Calculated properties

compound & symmetry & case & method & result \\
\hline
orthorhombic scandium tin selenide Sc2SnSe & Pmmn, orthorhombic & - & HSE06 & calculated band gap with SOC 0.00 eV \\
Ni2Sn3 & P63/mmc & - & r2SCAN & calculated band gap with SOC 0.00 eV \\
tetragonal intermetallic La2Rh4GaSn3 & P-4m2, tetragonal & - & r2SCAN & calculated band gap with SOC 0.00 eV \\
orthorhombic hafnium nickel phosphide Hf3Ni4P4 & Immm, orthorhombic & - & r2SCAN & calculated band gap with SOC 0.00 eV \\
rhombohedral rubidium neptunium plutonium sulfide Rb4Np3PuS8 & R-3m, rhombohedral & - & r2SCAN+rVV10 & calculated band gap with SOC 0.49 eV \\
tetragonal intermetallic HfNiPt6 & P4/mmm, tetragonal & - & r2SCAN & calculated band gap with SOC 0.00 eV \\
orthorhombic lanthanum platinum telluride La7Pt2Te2 & Imm2, orthorhombic & - & r2SCAN & calculated band gap with SOC 0.00 eV \\
PbTe3 & P4/mmm & - & HSE06 & calculated band gap with SOC 0.00 eV \\
CuGaS1.5Te0.5 & I-42d, tetragonal & random solid solution & HSE06 & calculated band gap with SOC 1.53 eV \\
rhombohedral rubidium uranium plutonium telluride Rb4U3PuTe8 & R-3m, rhombohedral & - & r2SCAN+rVV10 & calculated band gap with SOC 0.00 eV \\
orthorhombic palladium indium antimonide Pd3In2Sb & Cmcm, orthorhombic & - & r2SCAN & calculated band gap with SOC 0.00 eV \\
tetragonal intermetallic Ca5AgAu2 & I4/mcm, tetragonal & - & r2SCAN & calculated band gap with SOC 0.00 eV \\
rhombohedral intermetallic Ni3PdPt3 & R-3, rhombohedral & - & r2SCAN & calculated band gap with SOC 0.00 eV \\
ZnSnAs0.5P1.5 & I-42d & random alloy & HSE06 & calculated band gap with SOC 1.43 eV; calculated band-gap bowing 0.11 eV \\
Ag2AuZn & P4/mmm & - & r2SCAN & calculated band gap with SOC 0.00 eV \\
Ga0.077B0.923N & F-43m, cubic & random solid solution & HSE06 & calculated band gap with SOC 5.57 eV; calculated band-gap bowing 1.74 eV \\